Computed values

Crystal  Symmetry  Method  Result
Lu3HfCo7Ga  R3m  r²SCAN  unit cell volume (hexagonal axes, 36 atoms) 530.3 Å³
CsCl-type HfOs  -  r²SCAN  unit cell volume 34.14 Å³; number of formula units Z 1
Ni2Pt  C2/m  r²SCAN  unit cell volume (12 atoms) 148.0 Å³
La3HfN4  Pmn21  r²SCAN  cell volume (16 atoms) 316.5 Å³; volume per atom 19.78 Å³
sodium bromate  P2_13  r2SCAN+rVV10  unit cell volume 288.6 Å³; number of formula units Z 4; volume per atom 14.43 Å³
Ta3C2  Fddd  r²SCAN  cell volume V 1026 Å³; number of formula units Z 16
Si2GeSn  P-4m2  GFN1-xTB (tight binding)  volume of the unit cell 99.79 Å³; number of formula units Z 1
K4LiSn2N3  P1  r²SCAN  volume of the unit cell 4834 Å³; number of formula units Z 16
SnBi4S7  Cm  GGA-PBEsol  volume of the conventional unit cell 601.6 Å³; number of formula units Z 2
Au2ZrSn  P4/mmm  r²SCAN  volume of the conventional unit cell 78.76 Å³; number of atoms in the cell 4; volume per atom 19.69 Å³
Be5Ti  P6/mmm  HSE  volume of the conventional unit cell 55.62 Å³; number of formula units Z 1
HS2O3Cl3  P1  r2SCAN+D4  unit cell volume 176.8 Å³; number of atoms in the cell 9; volume per atom 19.65 Å³